First-principles data

r2SCAN+rVV10 run on Sn3La5 [P63/mcm] finished: volume of the conventional unit cell (16 atoms) = 547.4 Å³, volume per atom = 34.21 Å³
r2SCAN run on TiPb3O5 [P21/m] finished: volume of the conventional unit cell = 297.7 Å³, number of atoms in the cell = 18, volume per atom = 16.54 Å³
mBEEF run on Sn4NiAuPd2 [P-3m1] finished: volume of the conventional unit cell (Z = 1) = 156.1 Å³
PBE run on SnPSe3 [P21/c] finished: volume of the conventional unit cell = 544.8 Å³, number of formula units Z = 4